DFT results

We ran DFT (r2SCAN) on BaMg₂Cd₂Te₅ (space group P4̄m2) and found that its unit cell volume (Z = 1) is 351.5 Å³.

When TaVN₂ (space group P3m1) is calculated with PET-MAD-S 1.6 (machine-learned potential), the unit cell volume is 136.0 Å³ and the number of formula units Z is 3.

We ran DFT (PBEsol) on Rb₄O₈ICl₃ (space group Imm2) and found that its volume of the conventional unit cell is 647.2 Å³, its number of formula units Z is 2 and its volume per atom is 20.23 Å³.

When Pt₄Si (space group P4/nmm) is calculated with DFT (r2SCAN), the volume of the unit cell is 153.8 Å³, the number of formula units Z is 2 and the volume per atom is 15.38 Å³.

We ran SevenNet-l3i5 (machine-learned potential) on Li₄NbZn₃O₈ (space group R3̄m) and found that its unit cell volume (hexagonal axes) is 474.7 Å³ and its number of formula units Z is 3.

When TaNbCrFe (space group F4̄3m) is calculated with DFT (r2SCAN), the unit cell volume (Z = 4) is 230.1 Å³ and the volume per atom is 14.38 Å³.

We ran DFT (r2SCAN) on NaLi₃FeH₆ (space group R3̄m) and found that its unit cell volume (hexagonal axes) is 306.9 Å³ and its number of atoms in the cell is 33.

When Sc₃Ni₁₃B₂ (space group P6/mmm) is calculated with DFT (PBE), the volume of the unit cell (18 atoms) is 217.3 Å³.

When La₅Al₂ (space group C2/c) is calculated with DFT (r2SCAN), the cell volume (28 atoms) is 881.7 Å³.

When ZrInB (space group R-3m) is calculated with DFT (r2SCAN), the unit cell volume (hexagonal axes, Z = 6) is 297.5 Å³.

When Ca4SeTe3 (space group R3m) is calculated with DFT (PBEsol), the volume of the unit cell (hexagonal axes) is 975.0 Å³ and the number of formula units Z is 3.

We ran DFT (PBE) on PrCu₂O₄ (space group C2/c) and found that its volume of the conventional unit cell (Z = 4) is 340.2 Å³ and its volume per atom is 12.15 Å³.